compound	functional	remark	result
orthorhombic BiTaO4(010) with a MAX-phase Zr2InN(0001) overlayer	r²SCAN+rVV10	this method failed a lab check: work of separation	work of separation 2.91 J/m²
monoclinic TaTe2(20-1) with a hexagonal V2AlC(0001) overlayer	r²SCAN+rVV10	-	work of separation 2.19 J/m²; shortest distance across 2.57 Å; contact potential 0.11 eV